1. C10H12Br2CuN4O2 (space group P-1, triclinic): r²SCAN+D3(BJ)-ATM unit cell volume 331.0 Å³, number of atoms in the cell 31
2. AlGaHf (space group P4/nmm, tetragonal): PET-MAD-S 1.6 (machine-learned potential) unit-cell volume (6 atoms) 104.3 Å³